Task: estimate the r²SCAN+D4 result for SbCl5·H2O [P1, no. 1].
Answer: volume of the conventional unit cell 203.7 Å³ and number of formula units Z 1

Q: What does DFT (PBEsol) give for Mo10Ta [C2/m, no. 12]?
A: The unit-cell volume (22 atoms) is 341.2 Å³.

Task: estimate the DFT (PBEsol) result for Al4BP5 [I-4m2, no. 119].
Answer: cell volume V 370.9 Å³, number of atoms in the cell 20 and volume per atom 18.54 Å³

Task: estimate the r²SCAN+rVV10 result for Sr2PdO3 [Immm].
Answer: cell volume V (12 atoms) 178.4 Å³